DFT results

compound  space group  system  functional  remark  result
Sc2ZrGa  P4/mmm, tetragonal  -  r²SCAN  -  worst-axis ρ0λ 24.8 ×10⁻¹⁶ Ω m²
MgAlO(AsO4)  C2/c, monoclinic  -  r²SCAN  -  effective hole mass mh along the reciprocal axis a* 1.6 m0; hole effective mass along the c axis 9.4 m0; b-axis hole effective mass 45 m0
CdZn2Se3 (1 0 1)  Cc, monoclinic  top layer Se, then CdZn2Se, from the bulk band edges  r2SCAN+rVV10  -  valence band maximum below the vacuum level 5.88 eV
Li3SmSb2  P-3m1, trigonal  H at an interstitial site (H_i)  r2SCAN with HSE06 band edges  4f levels left out  (0/−1) thermodynamic transition level above the valence band edge 0.00 eV; (0/−1) thermodynamic transition level below the conduction band edge 0.07 eV
W2MoS4Te2  Cm, monoclinic  2D sheet, 1L  HSE06+D3  -  cleaving energy 0.39 J m⁻²
Hg3ZnTeS3  R3m, rhombohedral  -  r²SCAN  -  mass per unit volume 7.00 g/cm3; energy relative to competing phases 78 meV atom⁻¹; E_coh 2.09 eV per atom
Cs3KMn2Br9  P-3m1  -  r2SCAN+U+rVV10  -  spontaneous magnetization 0.21 T; degree of spin polarisation at the Fermi energy 100 %
Co2Sb2O5  Pbam, orthorhombic  -  r2SCAN+U+rVV10  -  mass per unit volume 5.78 g/cm3; energy relative to competing phases 76 meV atom⁻¹
CuAuGa2O4  P-6m2, hexagonal  F at the O position (FO), 2h position, fractional coordinates 1/3, 2/3, 0.32  HSE  further charges may be stable  (+1/0) thermodynamic transition level above the valence band edge 1.44 eV; (+1/0) thermodynamic transition level below the conduction band edge 0.05 eV
La2AgBi4  P-4m2  -  r2SCAN+rVV10  -  ε′(633 nm) 3.7; imaginary dielectric function ε2(633 nm) 11
Cu5AlP  P4/mmm, tetragonal  Se at the P position (SeP), sublattice concentration 1/4  HSE12s  -  near-Fermi-level density of states (DOS, window half-width ≈ 0.4 eV) 0.223 states/eV per atom
beryllium telluride (001)/Y3Si5 interface  -  -  r2SCAN with HSE06 band edges  this method failed a lab check: a barrier's change between two contacts on one III–V crystal; this method failed a lab check: a barrier's change between two nitrides or other such compounds on Si or Ge  barrier height ΦBn 2.07 eV; barrier height ΦBp 0.340 eV